DFT results

* vacancy-ordered double perovskite cesium hexabromotellurate in Fm3̄m: r²SCAN cell volume V (36 atoms) 1357 Å³, volume per atom 37.69 Å³
* Cs₂CdSe₂O₆ in R3̄m: MACE-MPA-0 (machine-learned potential) volume of the unit cell (hexagonal axes, 33 atoms) 655.0 Å³, volume per atom 19.85 Å³
* Li₂Cd₂O₃ in R3̄m: r²SCAN conventional cell volume (hexagonal axes, Z = 3) 230.4 Å³, volume per atom 10.97 Å³
* strontium germanate in Pm3̄m: PBE+D3 cell volume V (Z = 1) 56.05 Å³